* VPd [Pmma], -0.75% uniaxial strain along [100]: HSE12 lowest optical phonon frequency at Γ (imaginary shown as negative) -341.5 cm-1
* strontium nickel arsenide SrNi2As2 [#139], +3% biaxial strain in (100), no Poisson relaxation: r2SCAN lowest optical phonon frequency at Γ (imaginary shown as negative) -39.98 cm-1
* Cu2GeS2Se [#44], +1% biaxial strain in (001), no Poisson relaxation: MACE-MPA-0 (machine-learned potential) lowest optical phonon frequency at Γ (imaginary shown as negative) 67.09 cm-1
* Mg2STe [P3m1], +0.75% biaxial strain in the (0001) plane: HSE06 lowest optical phonon frequency at Γ (imaginary shown as negative) 67.66 cm-1
* 2H-CuAlO2 [P63/mmc], at 4 GPa: r2SCAN lowest optical phonon frequency at Γ (imaginary shown as negative) 74.39 cm-1, isotropic average of the lattice thermal conductivity tensor at 300 K 75.48 W/mK, κph(300 K) perpendicular to the c axis 68.97 W/mK, κL,c(300 K) 88.50 W/mK, Tr(κL)/3 at 300 K with zero isotopic mass variance 76.72 W/mK [lab value: CuAlO2 (delafossite, R-3m) at ambient pressure: thermal conductivity 3.5 W/(m K) (298 K)]
* Mn2SnTe4 [Cmmm]: PET-OMat-S (machine-learned potential) (remark: not the ground state) lowest optical phonon frequency at Γ (imaginary shown as negative) 40.99 cm-1
* intermetallic NbPt2 [#71], (001) in-plane biaxial strain of +0.8%: SOGGA11 lowest optical phonon frequency at Γ (imaginary shown as negative) 98.44 cm-1
* zirconium platinum gallium antimonide Zr2Pt2GaSb [#122]: PBEsol lowest optical phonon frequency at Γ (imaginary shown as negative) 97.91 cm-1
* lanthanum indium oxide La4In2O [#139]: SevenNet-0 (machine-learned potential) lowest optical phonon frequency at Γ (imaginary shown as negative) -116.6 cm-1
* CrO2 (chromium dioxide) [#225], lattice parameters set to WO2 values: WC lowest optical phonon frequency at Γ (imaginary shown as negative) 244.1 cm-1
* zinc carbide Zn2C3 [#12]: HSE06 lowest optical phonon frequency at Γ (imaginary shown as negative) 96.28 cm-1
* titanium tin carbide TiSn3C4 [#156]: PBEsol lowest optical phonon frequency at Γ (imaginary shown as negative) 70.67 cm-1, relative permittivity εr (electronic contribution, averaged over directions) 11.10, κph(300 K) perpendicular to the c axis 93.18 W/mK, n_avg (long-wavelength limit, mean over directions) 3.331
* lanthanum iron aluminum oxide La2FeAlO6 [#87], (001) in-plane biaxial strain of -1.5%: HSE06 (remark: not the ground state) lowest optical phonon frequency at Γ (imaginary shown as negative) -51.76 cm-1
* FeSb2 (iron diantimonide) [#140], lattice parameters set to FeBi2 values: PET-OMat-S (machine-learned potential) lowest optical phonon frequency at Γ (imaginary shown as negative) -62.48 cm-1
* barium ruthenium rhodium germanide Ba2RuRhGe2 [#115]: PBEsol lowest optical phonon frequency at Γ (imaginary shown as negative) 72.35 cm-1
* Al2B3N5 [I-4m2], at 2 GPa: r2SCAN lowest optical phonon frequency at Γ (imaginary shown as negative) 223.2 cm-1, relative permittivity εr (electronic contribution, averaged over directions) 4.501, n_avg (long-wavelength limit, mean over directions) 2.122, birefringence (ne − no) -0.016